Computed values

potassium scandium titanium sulfide (K₂Sc₂TiS₆) in C2/m, no. 12 | r2SCAN meta-GGA | m*_DOS (electrons): 3.6 m_0 | 300 K effective density of conduction-band states NC: 1.7e+20 per cm³ | E_CB2 − E_CB1: 0.07 eV | effective hole mass: 0.63 m_0 | density of states effective mass of holes: 1.5 m_0 | Nv at room temperature: 4.7e+19 per cm³
La6C2N in C2/m | r²SCAN+rVV10 | bulk modulus B: 35.5 GPa
P6₃/mmc V₂AlC (0001) on Pnma CuSbS₂ (001) | r²SCAN+rVV10 (remark: this method failed a lab check: work of separation) | ideal work of separation: 3.42 J/m2
NiSi3P4 in I-42m, holes | r²SCAN+SOC (remark: The undoped crystal's own electrons and holes change the coefficient by 10 μV/K or more up to 10¹⁹ per cm³ at 600 K and up to 10²⁰ at 900 K, and the second set's often at heavier doping and lower temperature too. Those values hang on the gap, and on giving electrons and holes the same relaxation time. r2SCAN usually makes a gap too narrow. HSE06 gives these bands a gap of 0.90 eV) | Seebeck coefficient at room temperature and a carrier concentration of 1e+18 cm⁻³: 497 μV K⁻¹ | Seebeck coefficient at room temperature and a carrier concentration of 1e+19 cm⁻³: 303 μV K⁻¹ | Seebeck coefficient at room temperature and a carrier concentration of 1e+20 cm⁻³: 141 μV K⁻¹ | Seebeck coefficient at room temperature and a carrier concentration of 1e+21 cm⁻³: 68 μV K⁻¹
yttrium monocarbide in Cmcm, no. 63 | rMS-RPBEl | calculated band gap Eg: 0.00 eV
radium lanthanum osmium oxide (Ra₂LaOsO₆) in Fm-3m, no. 225, (1 1 0) surface plane, t_film = 6.1 Å | PBEsol+SOC (remark: not the ground state) | highest spin magnetic moment among all atomic sites: 1.549 Bohr magnetons | maximum absolute local orbital moment: 0.072 Bohr magnetons
aluminum chloride in C2/m, no. 12, 300 K | r²SCAN+rVV10 | lattice thermal conductivity along the a axis: 9.9 W/(m·K) | κL,b: 9.7 W/(m·K) | lattice thermal conductivity κl in the c direction: 2.1 W/(m·K)
CaCu₂Ga₃ intermetallic in P6/mmm, no. 191 | r2SCAN meta-GGA | stiffness matrix element C11: 148 GPa | stiffness matrix element C12: 49.1 GPa | stiffness matrix element C13: 47.4 GPa | stiffness matrix element C33: 202 GPa | stiffness matrix element C44: 59.3 GPa
FeGeMn₂N in P4/mmm, no. 123 | r2SCAN meta-GGA | resistivity × MFP, worst axis: 16.7 ×10⁻¹⁶ Ω m² | current spin polarisation P: 28 %
Y₂Pt₂Sn intermetallic in Immm, no. 71 | r²SCAN+rVV10 | DOS within ~0.2 eV of EF: 0.577 states/eV per atom
Sr2AlGe3 in Fmmm | r2SCAN meta-GGA | wavelength at the reflectance minimum: 580 nm | reflectance at the dip: 40 %
Ag₆Al₆MoTi₂W in Fmmm, no. 69, uniaxially strained by +2.4% along [010] | DFT (PBEsol) | d_max from Al to its first coordination shell: 2.924 angstrom | strain averaged over the two transverse directions: -0.826 %